First-principles data

DFT-r2SCAN gives Gd6WO12 (gadolinium tungsten oxide) in R-3 a net spin moment of 0.00 μB/atom.
DFT-PBEsol gives antifluorite dilithium oxide (+1% uniaxial deformation along [001]) a min. optical phonon freq. at Γ (imag. as negative) of 444.1 1/cm, an average lattice thermal conductivity at 300 K of 19.51 W m-1 K-1, a basal-plane (⊥ c) lattice thermal conductivity at T = 300 K of 19.38 W m-1 K-1, a lattice thermal conductivity in the c direction at 300 K of 19.75 W m-1 K-1 and a κ_l,avg (300 K, no isotope scattering) of 20.11 W m-1 K-1.
HSE06+D3 gives WO6S in P21/c a formation energy of -1.61 eV atom⁻¹.
DFT-r2SCAN gives Na3PtPu3S8 (sodium platinum plutonium sulfide) in R-3m a distance to the convex hull of 64 meV per atom, an energy of cohesion of 4.39 eV atom⁻¹, a density of 5.75 g/cc and a formation energy with SOC of -1.565 eV atom⁻¹.
r2SCAN+rVV10 with HSE06 band edges predicts that a lithium dopant on a strontium site (Li_Sr) in rocksalt strontium monosulfide (defect formation energy minimized over growth conditions) has an energy of formation for net charge +1 with the electron chemical potential at the VBM of 1.63 eV, an energy of formation for net charge 0 with the electron chemical potential at the VBM of 1.66 eV and an energy of formation for net charge -1 with the electron chemical potential at the VBM of 2.29 eV.
DFT-HSE06 predicts that MgRu2CoC in P4/mmm has a DOS within ~0.4 eV of E_F of 0.422 states/eV per atom.
r2SCAN+rVV10 predicts that RbK2MoS4 in C2 has an on-site magnetic moment m_Mo of 0.57 μ_B.
r2SCAN shifted to the HSE06 gap predicts that Ti3O3N2 in Cm has a direct-transition absorption onset at α = 1 × 10⁴ cm⁻¹ of 2.97 eV, a calculated absorption threshold measured from the band-gap energy of 0.13 eV, a direct-transition absorption onset at α = 10 × 10⁴ cm⁻¹ of 3.08 eV, a direct absorption coefficient at 589 nm of 0.00 per μm and a maximum theoretical PV efficiency for a 0.5-micrometer-thick absorber (direct absorption only) of 4.7 %.